K2 Te2 Zn1 [Ibam] | r²SCAN+rVV10 | zz component of the K electric-field-gradient tensor in its principal axis system 0.81 ×10²¹ V/m² | EFG asymmetry parameter η at the K site 0.95 | magnitude of the K quadrupole coupling constant 1.17 MHz | maximum potassium nuclear quadrupole resonance (NQR) frequency 0.670 MHz | zz component of the Zn electric-field-gradient tensor in its principal axis system 0.47 ×10²¹ V/m² | EFG asymmetry parameter η at the Zn site 0.20
CaLa2FeO6 [P-1] | r²SCAN+U | zz component of the Ca electric-field-gradient tensor in its principal axis system 2.59 ×10²¹ V/m² | EFG asymmetry parameter η at the Ca site 0.06 | magnitude of the Ca quadrupole coupling constant 2.56 MHz | maximum calcium nuclear quadrupole resonance (NQR) frequency 0.548 MHz | zz component of the La electric-field-gradient tensor in its principal axis system 12.2 ×10²¹ V/m² | EFG asymmetry parameter η at the La site 0.03
Na3Tl3CoBr8 [R-3m] | r²SCAN+U+rVV10 | zz component of the Na electric-field-gradient tensor in its principal axis system 0.33 ×10²¹ V/m² | EFG asymmetry parameter η at the Na site 0.36 | magnitude of the Na quadrupole coupling constant 0.835 MHz | maximum sodium nuclear quadrupole resonance (NQR) frequency 0.426 MHz | zz component of the Tl electric-field-gradient tensor in its principal axis system -8.51 ×10²¹ V/m² | EFG asymmetry parameter η at the Tl site 0.55
RbAgSrI4 [P21/m] | r²SCAN+rVV10 | zz component of the Sr electric-field-gradient tensor in its principal axis system -3.83 ×10²¹ V/m² | EFG asymmetry parameter η at the Sr site 0.98 | magnitude of the Sr quadrupole coupling constant 28.3 MHz | maximum strontium nuclear quadrupole resonance (NQR) frequency 4.32 MHz
Ca1 Mg3 Y2 [P4/mmm] | r2SCAN | zz component of the Ca electric-field-gradient tensor in its principal axis system -1.09 ×10²¹ V/m² | EFG asymmetry parameter η at the Ca site 0.00 | magnitude of the Ca quadrupole coupling constant 1.07 MHz | maximum calcium nuclear quadrupole resonance (NQR) frequency 0.230 MHz | zz component of the Y electric-field-gradient tensor in its principal axis system 1.79 ×10²¹ V/m² | EFG asymmetry parameter η at the Y site 0.00
ScNi9Sn2 [P4/mmm] | r2SCAN | zz component of the Sc electric-field-gradient tensor in its principal axis system 0.84 ×10²¹ V/m² | EFG asymmetry parameter η at the Sc site 0.00 | magnitude of the Sc quadrupole coupling constant 4.49 MHz | maximum scandium nuclear quadrupole resonance (NQR) frequency 0.962 MHz | zz component of the Sn electric-field-gradient tensor in its principal axis system 0.37 ×10²¹ V/m² | EFG asymmetry parameter η at the Sn site 0.00
Ga1 Ge1 H1 Sr1 [P3m1] | r2SCAN | zz component of the H electric-field-gradient tensor in its principal axis system 0.36 ×10²¹ V/m² | EFG asymmetry parameter η at the H site 0.00 | magnitude of the H quadrupole coupling constant 0.025 MHz | maximum hydrogen nuclear quadrupole resonance (NQR) frequency 0.019 MHz
Cl6 Mg1 Mn1 Tl2 [P2_1/c] | r²SCAN+U+rVV10 | zz component of the Tl electric-field-gradient tensor in its principal axis system 4.07 ×10²¹ V/m² | EFG asymmetry parameter η at the Tl site 0.59 | zz component of the Mg electric-field-gradient tensor in its principal axis system 0.075 ×10²¹ V/m² | EFG asymmetry parameter η at the Mg site 0.27 | magnitude of the Mg quadrupole coupling constant 0.360 MHz | maximum magnesium nuclear quadrupole resonance (NQR) frequency 0.106 MHz
Ag2 Pd1 Pt3 S8 [P2/m] | r2SCAN | zz component of the Ag electric-field-gradient tensor in its principal axis system -7.68 ×10²¹ V/m² | EFG asymmetry parameter η at the Ag site 0.42
Hf1 La2 Ni1 S5 [Cmc2_1] | r2SCAN | zz component of the Ni electric-field-gradient tensor in its principal axis system -3.16 ×10²¹ V/m² | EFG asymmetry parameter η at the Ni site 0.53 | magnitude of the Ni quadrupole coupling constant 12.4 MHz | maximum nickel nuclear quadrupole resonance (NQR) frequency 6.46 MHz | zz component of the Hf electric-field-gradient tensor in its principal axis system -16.0 ×10²¹ V/m² | EFG asymmetry parameter η at the Hf site 0.74
Sb1 Te1 Y1 [Pnma] | r²SCAN+rVV10 | zz component of the Y electric-field-gradient tensor in its principal axis system -2.20 ×10²¹ V/m² | EFG asymmetry parameter η at the Y site 0.55 | zz component of the Sb electric-field-gradient tensor in its principal axis system -38.4 ×10²¹ V/m² | EFG asymmetry parameter η at the Sb site 0.16 | magnitude of the Sb quadrupole coupling constant 505 MHz | maximum antimony nuclear quadrupole resonance (NQR) frequency 151 MHz
La5AgZn2 [Ibam] | r2SCAN | zz component of the Zn electric-field-gradient tensor in its principal axis system 4.04 ×10²¹ V/m² | EFG asymmetry parameter η at the Zn site 0.45 | magnitude of the Zn quadrupole coupling constant 11.9 MHz | maximum zinc nuclear quadrupole resonance (NQR) frequency 3.45 MHz
Al2 S14 Si1 Y6 [P3] | r2SCAN | zz component of the Si electric-field-gradient tensor in its principal axis system -0.23 ×10²¹ V/m² | EFG asymmetry parameter η at the Si site 0.00
Cl1 F1 Fe1 [P4_2/mmc] | r²SCAN+U | zz component of the Fe electric-field-gradient tensor in its principal axis system 11.5 ×10²¹ V/m² | EFG asymmetry parameter η at the Fe site 0.05 | zz component of the Cl electric-field-gradient tensor in its principal axis system 1.69 ×10²¹ V/m² | EFG asymmetry parameter η at the Cl site 0.00 | magnitude of the Cl quadrupole coupling constant 3.34 MHz | maximum chlorine nuclear quadrupole resonance (NQR) frequency 1.67 MHz
Ni2Pt2Cu [Immm] | r2SCAN | zz component of the Ni electric-field-gradient tensor in its principal axis system 2.84 ×10²¹ V/m² | magnitude of the Ni quadrupole coupling constant 11.1 MHz | maximum nickel nuclear quadrupole resonance (NQR) frequency 5.56 MHz | zz component of the Cu electric-field-gradient tensor in its principal axis system -0.80 ×10²¹ V/m² | EFG asymmetry parameter η at the Cu site 0.41
Cl6 Ga2 Zr1 [P2_1/c] | r²SCAN+rVV10 | zz component of the Ga electric-field-gradient tensor in its principal axis system 0.83 ×10²¹ V/m² | EFG asymmetry parameter η at the Ga site 0.89 | magnitude of the Ga quadrupole coupling constant 3.43 MHz | maximum gallium nuclear quadrupole resonance (NQR) frequency 1.93 MHz | zz component of the Zr electric-field-gradient tensor in its principal axis system -1.51 ×10²¹ V/m² | EFG asymmetry parameter η at the Zr site 0.97